| formula | space group | functional | C_abs/V of a small sphere in water (400–700 nm) [μm²/μm³] | C_abs/V of a small sphere in water (700–1350 nm) [μm²/μm³] |
|---|---|---|---|---|
| Co3Ir | Imm2 | DFT-r2SCAN | 8.9 | 2.8 |
| Ba2TeSe3 | Immm | r2SCAN+rVV10 | 18 | 1.5 |
| Pd8Ga2Te | Immm | DFT-r2SCAN | 20 | 4.9 |
| ZrAt2Cl | Cmcm | r2SCAN+rVV10 | 4.2 | 10 |
| PtAuGa | Imm2 | DFT-r2SCAN | 18 | 4.7 |
| YbRu2Ge2 | I4/mmm | DFT-r2SCAN | 16 | 8.0 |
| SrPdAu2Ge | Imm2 | DFT-r2SCAN | 27 | 7.2 |
| AuAs3Te4 | I4/mmm | r2SCAN+rVV10 | 4.9 | 0.98 |
| BaMgRhSi | P4/nmm | DFT-r2SCAN | 27 | 7.3 |
| Cs2PaTe3O12 | R-3m | DFT-r2SCAN | 2.9 | 6.2 |
| HgPo | Fm-3m | r2SCAN+rVV10 | 8.6 | 6.1 |
| Sc3TiN4 | Cmmm | DFT-r2SCAN | 6.7 | 24 |